First-principles data

crystal & space group & system & theory & result \\
\hline
Sn6TeSe2S3 & C2/m & - & r2SCAN+rVV10 & elastic modulus c$_{44}$ 45.9 GPa; elastic modulus c$_{55}$ 16.3 GPa; elastic modulus c$_{66}$ 15.8 GPa; elastic modulus c$_{15}$ 16.3 GPa; elastic modulus c$_{25}$ -0.8 GPa; elastic modulus c$_{35}$ -3.1 GPa \\
La$_2$SnO$_2$ & I4/mmm & - & r2SCAN & NN La–O separation 2.36 Å; NN La–Sn separation 3.77 Å \\
Ti$_2$NbCu$_6$Al$_3$ & P4/mmm & ε$_{biax}$ = -0.5% in the (001) plane & HSE06 & total magnetic moment per atom 0.20 Bohr magnetons per atom \\
laitakarite (Bi$_4$Se$_3$) & R$\bar{3}$m & - & r2SCAN+rVV10 & solar absorptance of an opaque sample 48 %; daylight transmittance of a 10 nm film 17 %; hyperbolic spectral bandwidth Δ(ħω) 0.00 eV; interband ε$_2$ averaged over 800–2500 nm 23 \\
Y$_2$Rh$_3$Ge & R$\bar{3}$m & - & r2SCAN & volume-normalized absorption cross section of a small nanosphere in water (400–700 nm) 15 μm²/μm³; volume-normalized absorption cross section of a small nanosphere in water (700–1350 nm) 3.6 μm²/μm³ \\
BaMgAg$_2$Nb$_2$O$_8$ & P$\bar{3}$ & - & HSE06+BSE & binding energy of the lowest Q = 0 exciton 0.712 eV; refractive index at 589 nm including excitonic effects 2.116 \\
Cd$_6$FeO$_8$ & I4/mmm & - & r2SCAN + spin-orbit coupling & total spin magnetisation (μ₀M_spin) 0.23 T \\
Co(0001) on ZnGa2O4(001) (spinel structure) & - & - & r2SCAN+rVV10 & film–substrate separation 1.74 Å \\
Sc$_3$RuCoGa$_4$ & P3 & point defect Cd$_{\mathrm{Ga}}$ (4-fold site), substituted fraction x = 1/12 & HSE06 & density of states within about 0.4 eV of the Fermi energy 0.405 states/eV per atom \\
C$_{32}$H$_{24}$Cl$_2$Cu$_2$N$_4$O$_6$ & P$\bar{1}$ & - & r2SCAN+rVV10 & magnitude of the Cl quadrupole coupling constant 9.62 MHz; highest Cl NQR frequency 5.26 MHz \\
Ti$_2$Mn$_3$Fe & P6$_3$/mmc & - & r2SCAN & plasma frequency ω$_p$ 1.92 eV; Fermi-surface rms average of v$_F$ 1.66 ×10⁵ m/s; electrical resistivity times electron MFP 24.8 ×10⁻¹⁶ Ω m²; minimum plasma energy ħω_p 1.71 eV; largest principal plasma frequency 2.29 eV; product of bulk resistivity and mean free path (ρ$_{0λ}$) along the optimal axis 18.2 ×10⁻¹⁶ Ω m² \\
TaNbW2 & Pmmm & - & rSCAN & density of states within about 0.2 eV of the Fermi energy 0.717 states/eV per atom; Fermi-surface average of v$_F$ 6.597 10⁵ m/s \\